First-principles data

## Cu2MnSiSe4 [I-42m], +0.8% biaxial strain in the (001) plane
DFT (PBEsol) results
lowest optical phonon at the zone centre (negative if imaginary): 50.15 cm⁻¹

## CdHgZn2S4 [P-42m], +3.6% shear strain between [110] and [001]
hybrid DFT (HSE06) results
lowest optical phonon at the zone centre (negative if imaginary): 44.55 cm⁻¹

## NO2 [P-1, no. 2], at a pressure of 4 GPa
optPBE-vdW results
lowest optical phonon at the zone centre (negative if imaginary): 108.4 cm⁻¹

## SSbSe2Zn [P-1, no. 2]
r2SCAN+D3(BJ) results
lowest optical phonon at the zone centre (negative if imaginary): 43.52 cm⁻¹

## AgCd2InSe4 [I-42m, no. 121]
DFT (r2SCAN) results
lowest optical phonon at the zone centre (negative if imaginary): 33.63 cm⁻¹

## HfSi2Ta [P4/mmm, no. 123]
PET-OMat-S (machine-learned potential) results
lowest optical phonon at the zone centre (negative if imaginary): 100.8 cm⁻¹

## C3Si2W [Imm2, no. 44], uniaxial [001] strain of +1.5%
vdW-DF2 results
lowest optical phonon at the zone centre (negative if imaginary): 176.4 cm⁻¹

## CuNb3 [P4/nmm, no. 129]
DFT (PBEsol) results
lowest optical phonon at the zone centre (negative if imaginary): 55.18 cm⁻¹

## Rh2CuV [Fm-3m], on the lattice of Rh2CuPb
PET-MAD-S 1.6 (machine-learned potential) results
lowest optical phonon at the zone centre (negative if imaginary): 91.58 cm⁻¹

## GaRhV6 [Pm-3, no. 200]
PET-OMat-S (machine-learned potential) results
lowest optical phonon at the zone centre (negative if imaginary): 132.6 cm⁻¹

## CuScZnZr [P4mm, no. 99]
DFT (PBEsol) results
lowest optical phonon at the zone centre (negative if imaginary): 120.6 cm⁻¹

## NiPdAg2O4 [P2/m], +2% biaxial strain in the (001) plane
DFT (PBEsol) results
lowest optical phonon at the zone centre (negative if imaginary): 38.48 cm⁻¹

## V3W2 [R-3m]
DFT (PBEsol) results
lowest optical phonon at the zone centre (negative if imaginary): 156.8 cm⁻¹

## LiFePb2O6 [R3]
DFT (r2SCAN) results
lowest optical phonon at the zone centre (negative if imaginary): -309.2 cm⁻¹

## Ca4S3Se [P4/mmm], at 0.5 GPa
DFT (r2SCAN) results
lowest optical phonon at the zone centre (negative if imaginary): 76.93 cm⁻¹
mean electronic relative permittivity: 4.729
long-wavelength refractive index (mean over directions): 2.175
birefringence (extraordinary less ordinary index): -0.003

## CdS4Se2Zn5 [P3m1, no. 156], +2.25% [11-20]/[1-100] shear strain
DFT (PBEsol) results
lowest optical phonon at the zone centre (negative if imaginary): 28.57 cm⁻¹